Computed values

We ran Boltzmann equation in r2SCAN+rVV10, with Ag's mass set to 63.5 on tetragonal AlAgTe2 (I-42d, #122) (temperature: 300, mass of: Ag, mass: 63.5) and found that its orientation-averaged phonon thermal conductivity at room temperature from the Boltzmann transport equation using r²SCAN and a modified mass for one element is 2.20 W/(m·K), its phonon thermal conductivity κph in the highest-κ direction at room temperature, from the Boltzmann equation with r2SCAN and a modified mass for one element is 2.29 W/(m·K), its smallest principal component of the lattice thermal conductivity tensor at room temperature from the Boltzmann transport equation with r²SCAN and a modified mass for one element is 2.02 W/(m·K), its ratio of κph along the most conductive direction to that along the least conductive at room temperature with one element assigned a different mass (Boltzmann transport, r²SCAN meta-GGA) is 1.13, its mean phonon thermal conductivity of the isotopically pure crystal at room temperature from the Boltzmann transport equation in r2SCAN, with the mass of one element altered is 2.21 W/(m·K) and its average frequency-normalised phonon broadening at room temperature from Boltzmann transport in r2SCAN with a modified mass for one element is 2.28 %.
When monoclinic PdAsP (Cc, #9) (temperature: 300, mass of: P, mass: 74.9) is calculated with Boltzmann equation in r2SCAN, with P's mass set to 74.9, the orientation-averaged phonon thermal conductivity at room temperature from the Boltzmann transport equation using r²SCAN and a modified mass for one element is 25.34 W/(m·K), the phonon thermal conductivity κph in the highest-κ direction at room temperature, from the Boltzmann equation with r2SCAN and a modified mass for one element is 33.05 W/(m·K), the smallest principal component of the lattice thermal conductivity tensor at room temperature from the Boltzmann transport equation with r²SCAN and a modified mass for one element is 13.58 W/(m·K), the ratio of κph along the most conductive direction to that along the least conductive at room temperature with one element assigned a different mass (Boltzmann transport, r²SCAN meta-GGA) is 2.43, the mean phonon thermal conductivity of the isotopically pure crystal at room temperature from the Boltzmann transport equation in r2SCAN, with the mass of one element altered is 26.00 W/(m·K) and the average frequency-normalised phonon broadening at room temperature from Boltzmann transport in r2SCAN with a modified mass for one element is 0.30 %.
We ran Boltzmann equation in r2SCAN+D4, with Ti's mass set to 91.2 on monoclinic TiS3 (P2_1/m, #11) (temperature: 300, mass of: Ti, mass: 91.2) and found that its orientation-averaged phonon thermal conductivity at room temperature from the Boltzmann transport equation using r²SCAN and a modified mass for one element is 8.08 W/(m·K), its phonon thermal conductivity κph in the highest-κ direction at room temperature, from the Boltzmann equation with r2SCAN and a modified mass for one element is 16.11 W/(m·K), its smallest principal component of the lattice thermal conductivity tensor at room temperature from the Boltzmann transport equation with r²SCAN and a modified mass for one element is 1.27 W/(m·K), its ratio of κph along the most conductive direction to that along the least conductive at room temperature with one element assigned a different mass (Boltzmann transport, r²SCAN meta-GGA) is 12.66, its mean phonon thermal conductivity of the isotopically pure crystal at room temperature from the Boltzmann transport equation in r2SCAN, with the mass of one element altered is 8.14 W/(m·K) and its average frequency-normalised phonon broadening at room temperature from Boltzmann transport in r2SCAN with a modified mass for one element is 2.25 %.
We ran Boltzmann equation in r2SCAN, with Hg's mass set to 112.4 on cubic Be3HgTe4 (P-43m, #215) (temperature: 300, mass of: Hg, mass: 112.4) and found that its orientation-averaged phonon thermal conductivity at room temperature from the Boltzmann transport equation using r²SCAN and a modified mass for one element is 8.18 W/(m·K), its phonon thermal conductivity κph in the highest-κ direction at room temperature, from the Boltzmann equation with r2SCAN and a modified mass for one element is 8.18 W/(m·K), its smallest principal component of the lattice thermal conductivity tensor at room temperature from the Boltzmann transport equation with r²SCAN and a modified mass for one element is 8.18 W/(m·K), its ratio of κph along the most conductive direction to that along the least conductive at room temperature with one element assigned a different mass (Boltzmann transport, r²SCAN meta-GGA) is 1.00, its mean phonon thermal conductivity of the isotopically pure crystal at room temperature from the Boltzmann transport equation in r2SCAN, with the mass of one element altered is 8.54 W/(m·K) and its average frequency-normalised phonon broadening at room temperature from Boltzmann transport in r2SCAN with a modified mass for one element is 1.02 %.
We ran Boltzmann equation in r2SCAN, with Ir's mass set to 114.8 on tetragonal IrGaTeO6 (P4_2nm, #102) (temperature: 300, mass of: Ir, mass: 114.8) (remark: without scattering by electrons) and found that its orientation-averaged phonon thermal conductivity at room temperature from the Boltzmann transport equation using r²SCAN and a modified mass for one element is 23.17 W/(m·K), its phonon thermal conductivity κph in the highest-κ direction at room temperature, from the Boltzmann equation with r2SCAN and a modified mass for one element is 27.46 W/(m·K), its smallest principal component of the lattice thermal conductivity tensor at room temperature from the Boltzmann transport equation with r²SCAN and a modified mass for one element is 21.03 W/(m·K), its ratio of κph along the most conductive direction to that along the least conductive at room temperature with one element assigned a different mass (Boltzmann transport, r²SCAN meta-GGA) is 1.31, its mean phonon thermal conductivity of the isotopically pure crystal at room temperature from the Boltzmann transport equation in r2SCAN, with the mass of one element altered is 23.57 W/(m·K) and its r2SCAN phonon thermal conductivity in the a direction at room temperature from Boltzmann transport theory with one element's mass artificially altered is 21.03 W/(m·K).
We ran Boltzmann equation in r2SCAN, with Hg's mass set to 65.4 on Cu2HgSiTe3S (Cm) (temperature: 300, mass of: Hg, mass: 65.4) and found that its orientation-averaged phonon thermal conductivity at room temperature from the Boltzmann transport equation using r²SCAN and a modified mass for one element is 1.53 W/(m·K), its phonon thermal conductivity κph in the highest-κ direction at room temperature, from the Boltzmann equation with r2SCAN and a modified mass for one element is 1.80 W/(m·K), its smallest principal component of the lattice thermal conductivity tensor at room temperature from the Boltzmann transport equation with r²SCAN and a modified mass for one element is 1.30 W/(m·K), its ratio of κph along the most conductive direction to that along the least conductive at room temperature with one element assigned a different mass (Boltzmann transport, r²SCAN meta-GGA) is 1.38, its mean phonon thermal conductivity of the isotopically pure crystal at room temperature from the Boltzmann transport equation in r2SCAN, with the mass of one element altered is 1.54 W/(m·K) and its average frequency-normalised phonon broadening at room temperature from Boltzmann transport in r2SCAN with a modified mass for one element is 3.72 %.
We ran Boltzmann equation in r2SCAN+rVV10, with V's mass set to 24.3 on rhombohedral VMg3S4 (R-3m, #166) (temperature: 300, mass of: V, mass: 24.3) (remark: without scattering by spins) and found that its orientation-averaged phonon thermal conductivity at room temperature from the Boltzmann transport equation using r²SCAN and a modified mass for one element is 14.50 W/(m·K), its phonon thermal conductivity κph in the highest-κ direction at room temperature, from the Boltzmann equation with r2SCAN and a modified mass for one element is 14.81 W/(m·K), its smallest principal component of the lattice thermal conductivity tensor at room temperature from the Boltzmann transport equation with r²SCAN and a modified mass for one element is 13.90 W/(m·K), its ratio of κph along the most conductive direction to that along the least conductive at room temperature with one element assigned a different mass (Boltzmann transport, r²SCAN meta-GGA) is 1.07, its mean phonon thermal conductivity of the isotopically pure crystal at room temperature from the Boltzmann transport equation in r2SCAN, with the mass of one element altered is 15.14 W/(m·K) and its r2SCAN phonon thermal conductivity in the a direction at room temperature from Boltzmann transport theory with one element's mass artificially altered is 14.81 W/(m·K).
When Ag3Hg2In3Te8 (P-4) (temperature: 300, grain: 20, mass of: Hg, mass: 112.4) is calculated with Boltzmann equation in r2SCAN+rVV10, with Hg's mass set to 112.4, the orientation-averaged phonon thermal conductivity at room temperature from the Boltzmann transport equation using r²SCAN and a modified mass for one element is 0.90 W/(m·K), the phonon thermal conductivity κph in the highest-κ direction at room temperature, from the Boltzmann equation with r2SCAN and a modified mass for one element is 0.91 W/(m·K), the smallest principal component of the lattice thermal conductivity tensor at room temperature from the Boltzmann transport equation with r²SCAN and a modified mass for one element is 0.87 W/(m·K), the ratio of κph along the most conductive direction to that along the least conductive at room temperature with one element assigned a different mass (Boltzmann transport, r²SCAN meta-GGA) is 1.04, the mean phonon thermal conductivity of the isotopically pure crystal at room temperature from the Boltzmann transport equation in r2SCAN, with the mass of one element altered is 0.90 W/(m·K) and the average frequency-normalised phonon broadening at room temperature from Boltzmann transport in r2SCAN with a modified mass for one element is 6.02 %.
When GeMoO4 (I41md) (temperature: 300, mass of: Ge, mass: 28.0) is calculated with Boltzmann equation in r2SCAN, with Ge's mass set to 28 (remark: without scattering by electrons or spins), the orientation-averaged phonon thermal conductivity at room temperature from the Boltzmann transport equation using r²SCAN and a modified mass for one element is 21.24 W/(m·K), the phonon thermal conductivity κph in the highest-κ direction at room temperature, from the Boltzmann equation with r2SCAN and a modified mass for one element is 24.88 W/(m·K), the smallest principal component of the lattice thermal conductivity tensor at room temperature from the Boltzmann transport equation with r²SCAN and a modified mass for one element is 19.42 W/(m·K), the ratio of κph along the most conductive direction to that along the least conductive at room temperature with one element assigned a different mass (Boltzmann transport, r²SCAN meta-GGA) is 1.28, the mean phonon thermal conductivity of the isotopically pure crystal at room temperature from the Boltzmann transport equation in r2SCAN, with the mass of one element altered is 22.10 W/(m·K) and the r2SCAN phonon thermal conductivity in the a direction at room temperature from Boltzmann transport theory with one element's mass artificially altered is 19.42 W/(m·K).